monoclinic O8SnTa2Zn2 (space group C2/c, #15) was studied in DFT-r2SCAN, where its unit cell volume (Z = 4) equals 656.8 Å³ and its volume per atom equals 12.63 Å³.
Within DFT-PBEsol, orthorhombic Au2CuMg3 (space group Cmmm, #65) is found to have a unit-cell volume of 199.1 Å³ and a number of formula units Z of 2.
monoclinic C4Hf4NTi (space group C2/m, #12) was studied in DFT-r2SCAN, where its volume of the unit cell (Z = 2) equals 238.0 Å³.
orthorhombic C3H3Cu3I3N3 (space group Pnma, #62) was studied in r2SCAN+rVV10, where its unit cell volume equals 1035 Å³ and its number of formula units Z equals 4.
monoclinic Bi4P4S3Te3 (space group P2/m, #10) was studied in DFT-PBEsol, where its cell volume V equals 345.8 Å³ and its number of atoms in the cell equals 14.
Within DFT-PBEsol, rhombohedral Cl6CoSn (space group R-3, #148) is found to have a cell volume V (hexagonal axes) of 530.3 Å³ and a number of atoms in the cell of 24.
Within DFT-PBEsol, cubic perovskite cesium germanium bromide (remark: doubtful) is found to have a cell volume V (5 atoms) of 163.1 Å³.
Within MACE-MPA-0 (machine-learned potential), orthorhombic As2MgO5 (space group Cmcm, #63) is found to have a cell volume of 392.4 Å³ and a number of formula units Z of 4.
rhombohedral Cd2Pb2SnTe5 (space group R3m, #160) was studied in TPSS, where its unit-cell volume (hexagonal axes) equals 950.2 Å³ and its number of atoms in the cell equals 30.
Within PBEsol+U, triclinic AsO8PZn3 (space group P1, #1) is found to have a volume of the unit cell (13 atoms) of 151.8 Å³.
Within N12, tetragonal Ni2Si2Ti (space group I4/mmm, #139) is found to have a unit-cell volume (10 atoms) of 125.7 Å³.
cubic O6Pb2SnTi (space group Fm-3m, #225) was studied in MACE-MPA-0 (machine-learned potential), where its volume of the conventional unit cell (40 atoms) equals 530.6 Å³ and its volume per atom equals 13.27 Å³.
Within DFT-PBEsol, cubic Fe2TaTi (space group Fm-3m, #225) is found to have a unit cell volume of 210.2 Å³, a number of formula units Z of 4 and a volume per atom of 13.14 Å³.
trigonal Al3B5N5P3 (space group P3m1, #156) was studied in rev-vdW-DF2, where its volume of the conventional unit cell equals 169.2 Å³ and its number of atoms in the cell equals 16.
orthorhombic Ca2GeSiSr2 (space group Imma, #74) was studied in SevenNet-l3i5 (machine-learned potential), where its cell volume V equals 765.5 Å³ and its number of formula units Z equals 4.
Within rev-vdW-DF2, monoclinic BaClI (space group C2/m, #12) is found to have a cell volume (Z = 4) of 495.7 Å³.